DFT results

| formula | symmetry | functional | result |
|---|---|---|---|
| FeV11B8 | No. 10 | DFT (r2SCAN) | C46 -0.6 GPa |
| Mg4Te3S | Pmn21 | r²SCAN+rVV10 and r²SCAN | C11 64.0 GPa; C12 36.3 GPa; C13 30.3 GPa; C22 63.5 GPa; C23 30.2 GPa; C33 68.9 GPa |